Simulation summary

BaSF (C2/m, no. 12) by DFT (r2SCAN) → formation energy from the elements -2.94 eV/atom
Ta$_{5}$WMn$_{4}$ (P4/mmm, no. 123), P = 12 GPa by DFT (LDA) → near-Fermi-level density of states (DOS, window half-width ≈ 0.2 eV) 0.521 states/eV per atom
ZrPt$_{6}$Zn (P4/mmm, no. 123) by DFT (r2SCAN) → main component V$_{zz}$ of the EFG tensor at Zr -0.55 ×10²¹ V/m², electric field gradient asymmetry η at the zirconium nucleus 0.00, magnitude of the Zr quadrupole coupling constant 2.34 MHz, highest Zr NQR frequency 0.702 MHz, main component V$_{zz}$ of the EFG tensor at Zn 0.44 ×10²¹ V/m², electric field gradient asymmetry η at the zinc nucleus 0.00
wurtz-stannite Cu$_{2}$CdSiS$_{4}$, Cu vacancy by a hydrogen-like model (on r2SCAN+rVV10's band mass) (remark: a hydrogen-like estimate) → acceptor level above the VBM 0.13 eV, energy separation between the deepest defect level and the nearest band edge 0.13 eV
scheelite-type AgTcO4 (I41/a) by hybrid DFT (HSE06) → calculated smallest direct gap 2.93 eV, calculated electronic band gap E$_{g}$ with SOC included 2.69 eV
Ba2DyUO6 (I4/m) by r2SCAN+U → effective mass of electrons in the (001) plane 3.6 mₑ, m$_{e}$* along c 2.8 mₑ
As$_{2}$Se$_{3}$ (arsenic selenide) (P2$_{1}$, no. 4) by r2SCAN+rVV10 → bulk modulus K 19 GPa [experiment: As2Se3 (amorphous): bulk modulus = 14 GPa]
ordered MoTe$_{0.5}$Se$_{0.5}$S (P3m1, no. 156) by r2SCAN+rVV10 → Mo phonon band center 225 cm⁻¹, Te phonon band center 147 cm⁻¹, Se phonon band center 192 cm⁻¹, S phonon band center 303 cm⁻¹
NaLiGaSbS4 (P2/m) by revPBE0 → calculated band gap 1.64 eV
C$_{11}$H$_{8}$Cl$_{2}$N$_{2}$OZn (C2/c, no. 15) by r2SCAN+rVV10 shifted to the HSE06 gap → static refractive index n(0) 1.77, ε$_{∞}$ 3.13, refractive index at a wavelength of 589 nm 1.81, birefringence Δn at long wavelengths 0.243, birefringence at 589 nm 0.266, ν$_{d}$ 26
MnPt2Al4 (P4/mmm) by DFT (r2SCAN) → maximum local magnetic moment 3.68 μB, net magnetization 0.41 T, absolute DOS spin polarization at E$_{F}$ 19 %, FM stabilisation energy against the most favourable competing order 8 meV per magnetic atom
Sc$_{8}$C$_{3}$O$_{3}$N (R$\bar{3}$m, no. 166) by DFT (r2SCAN) → main component V$_{zz}$ of the EFG tensor at C 0.57 ×10²¹ V/m², electric field gradient asymmetry η at the carbon nucleus 0.25, main component V$_{zz}$ of the EFG tensor at O -1.42 ×10²¹ V/m², electric field gradient asymmetry η at the oxygen nucleus 0.42, magnitude of the O quadrupole coupling constant 0.878 MHz, highest O NQR frequency 0.255 MHz
Cs4Zn2PbSn (Amm2), 119Sn Mössbauer spectrum by DFT (r2SCAN) → Sn isomer shift δ (vs. CaSnO$_{3}$ or SnO$_{2}$) 2.01 mm/s, quadrupole splitting (QS) at the Sn site -0.20 mm/s, main component V$_{zz}$ of the EFG tensor at Sn 2.20 ×10²¹ V/m², electric field gradient asymmetry η at the tin nucleus 0.68
Ag2MnGeTe4 (I-42m), at 300 K by r2SCAN+rVV10 → κ$_{ph}$ 0.96 W m-1 K-1, lattice thermal conductivity κ$_{pure}$ of isotopically pure material 0.96 W m-1 K-1, lattice thermal conductivity at a crystallite size of 100 nm 0.71 W m-1 K-1, lattice heat diffusivity 0.73 mm²/s, volumetric heat capacity at constant volume 1.30 MJ/(m³ K), anharmonic phonon linewidth as a percentage of phonon frequency (weighted by heat capacity) 4.7
NaInSnS$_{4}$ (I$\bar{4}$, no. 82) by r2SCAN+rVV10 shifted to the HSE06 gap → static refractive index n(0) 2.23, ε$_{∞}$ 4.96, refractive index at a wavelength of 589 nm 2.34, birefringence Δn at long wavelengths 0.120, birefringence at 589 nm 0.127, ν$_{d}$ 14
AgCd$_{2}$GaSe$_{4}$ (I$\bar{4}$2m, no. 121), N-for-Se substitution, growth conditions giving the lowest defect formation energy by r2SCAN+rVV10 with HSE06 band edges (remark: further charges may be stable) → energy of formation for net charge +2 with the electron chemical potential at the VBM 4.60 eV, energy of formation for net charge +1 with the electron chemical potential at the VBM 4.56 eV, energy of formation for net charge 0 with the electron chemical potential at the VBM 3.67 eV, energy of formation for net charge -1 with the electron chemical potential at the VBM 4.02 eV